According to r2SCAN+rVV10, Tl2EuF8 (I4/mmm) has a unit cell volume of 330.7 Å³ and a number of formula units Z of 2.
At the PBEsol level, BaAuIn2Ge (Fmm2) shows a unit cell volume of 503.4 Å³ and a number of formula units Z of 4.